Calculations on Li2CdSiSe2Te2 in Fmm2 with MACE-MPA-0 (machine-learned potential) yield a volume of the conventional unit cell of 890.8 Å³, a number of formula units Z of 4 and a volume per atom of 27.84 Å³. Calculations on PtRhNi2Ge2 in P4mm with r²SCAN yield a volume of the conventional unit cell of 79.44 Å³, a number of atoms in the cell of 6 and a volume per atom of 13.24 Å³. With r²SCAN, we obtain for TaRhAu in I4mm a volume of the conventional unit cell of 98.02 Å³ and a number of formula units Z of 2. Calculations on TlHBr2 in I4/mcm with WC yield a unit cell volume (16 atoms) of 430.3 Å³. Calculations on Bi2GeN2O2 in P-3m1 with SCAN yield a volume of the unit cell of 121.0 Å³ and a number of formula units Z of 1. With HSE, we obtain for Cs3Sb2Br9 in P-3m1 a volume of the conventional unit cell (Z = 1) of 561.7 Å³. With r²SCAN, we obtain for TaBa3NaO6 in R-3c a unit-cell volume (hexagonal axes, Z = 6) of 1096 Å³ and a volume per atom of 16.60 Å³. Calculations on GeSiS4 in I-4 with r²SCAN yield a volume of the unit cell of 280.4 Å³ and a number of formula units Z of 2. Calculations on AlGa2N2As in Imm2 with r²SCAN yield a unit cell volume of 172.1 Å³ and a number of atoms in the cell of 12. Calculations on Cd3Si13P12Cl10 in P3 with r2SCAN+rVV10 yield a volume of the conventional unit cell of 1776 Å³ and a number of atoms in the cell of 76. With LDA, we obtain for L12 Pt3Sn in Pm-3m a unit cell volume (Z = 1) of 63.04 Å³. Calculations on beta-TaBiO4 with r²SCAN yield a unit cell volume (Z = 4) of 326.9 Å³. With Vashishta (force field), we obtain for orthorhombic tridymite (SiO2) in C2221 a volume of the conventional unit cell (24 atoms) of 344.9 Å³ and a volume per atom of 14.37 Å³. With LDA, we obtain for Hf2TiSiO8 in I-4m2 a cell volume V of 267.6 Å³, a number of formula units Z of 2 and a volume per atom of 11.15 Å³. Calculations on Cd12V in Im-3 with r²SCAN yield a unit cell volume (26 atoms) of 568.2 Å³ and a volume per atom of 21.85 Å³. Calculations on CuSrGe2O6 in C2/c with r2SCAN+rVV10 yield a unit cell volume of 496.4 Å³ and a number of atoms in the cell of 40.